Computed values

When AgAlGeTe4 [No. 82] is calculated with r²SCAN+rVV10 and r²SCAN, the elastic constant (C11) is 48.2 GPa, the elastic constant (C12) is 22.9 GPa, the elastic constant (C13) is 28.6 GPa, the elastic constant (C33) is 50.1 GPa, the elastic constant (C44) is 25.5 GPa and the elastic constant (C66) is 24.6 GPa.